Calculations on C12H12NaO12Sm (C222_1) with r²SCAN+rVV10 (remark: 4f levels left out) yield a pressure derivative of the band gap of -108 meV/GPa, a calculated V(dE_g/dV) of 3.63 eV, a calculated logarithmic volume derivative of the minimum direct bandgap of 3.63 eV and a bulk modulus B of 33.7 GPa. With MACE-MPA-0 (machine-learned potential), we obtain for CoGe2 (Fm-3m) (remark: without LO-TO splitting) a highest Γ-point phonon frequency of 216 cm^-1. Calculations on Ca2InSbO6 (C2/m) with r2SCAN (remark: has imaginary modes) yield a lowest phonon frequency ω_min (imaginary shown as negative) of -134 cm^-1, an upper limit of the phonon spectrum of 763 cm^-1 and a highest LO phonon frequency at Γ of 763 cm^-1. With r2SCAN, we obtain for CdSnGeAsP (P1) a mean force-constant self-term for Cd of 68 N/m, a mean force-constant self-term for Sn of 142 N/m, a mean force-constant self-term for Ge of 137 N/m, a mean force-constant self-term for As of 143 N/m and a mean force-constant self-term for P of 140 N/m. With r2SCAN, we obtain for CoMnAlO4 (P4_122) an antiferromagnetic-to-paramagnetic transition temperature of 32 K, a magnetic ordering temperature in the mean-field approximation of 88 K, a Curie-Weiss temperature θ_CW of -120 K, a spin-wave bandwidth of 16 meV, a maximum magnon velocity of 5.2 km s⁻¹ and a min. magnon speed of 2.3 km s⁻¹. With PBEsol+U, we obtain for Ni2TiO4 (Fd-3m) a static dielectric constant ε_0 of 11. Calculations on ZnMnF5 (C2/c) with r²SCAN+U and HSE06 yield an electronic dielectric constant of 2.40, an ionic part of the relative permittivity of 5.49, an index of refraction (n) of 1.55, a birefringence Δn of 0.116, an electronic zero-frequency reflectivity R(0) of 0.046 and an electronic dipole polarizability of 6.71 Å³ per formula unit. With r²SCAN with spin–orbit coupling, we obtain for Zn3N2 (Ia-3) (remark: The undoped crystal's own electrons and holes change the coefficient by 10 μV/K or more up to 10¹⁹ per cm³ at 300 K, up to 10²⁰ at 600 K and up to 10²⁰ at 900 K, and the second set's often at heavier doping and lower temperature too. Those values, of which some even have their sign reversed, hang on the gap, and on giving electrons and holes the same relaxation time. r2SCAN usually makes a gap too narrow. HSE06 gives these bands a gap of 0.93 eV) an undoped electrical conductivity over relaxation time at 300 K of 0.20 ×10¹⁸ per Ω m s, an undoped electrical conductivity over relaxation time at 600 K of 1.1 ×10¹⁸ per Ω m s and an undoped electrical conductivity over relaxation time at 900 K of 2.4 ×10¹⁸ per Ω m s. With HSE06, we obtain for Ga2Al2B3P7 (I-4m2) (on the lattice of Ga2Al2B3As7) a calculated E_g (direct) of 1.742 eV. With LDA, we obtain for Fe2AgS3 (Cmce) a mean density of states in a window of roughly ±0.4 eV centred on E_F of 0.817 states/eV per atom. With r²SCAN+rVV10, we obtain for Rb2LiAlAs2 (Ibam) an energy above the convex hull of 0.0 meV per atom, an energy of cohesion of 2.97 eV atom⁻¹ and a crystallographic density D_x of 3.73 g cm⁻³. Calculations on NaSrRhH6 (F-43m) with r2SCAN yield a bulk/shear modulus ratio of 1.58, a longitudinal elastic wave velocity (v_l) of 4.55 km s⁻¹, a transverse elastic wave velocity v_t of 2.67 km s⁻¹, an average elastic wave velocity v_m of 2.96 km s⁻¹, a Debye characteristic temperature of 391 K and a minimum phonon thermal conductivity of 1.1 W m⁻¹ K⁻¹.